DFT results

Formula, Space group, Functional, Total spin moment [μB per formula unit]
Sr₇Nb₆O₂₁, R3̄, PBEsol, 0.00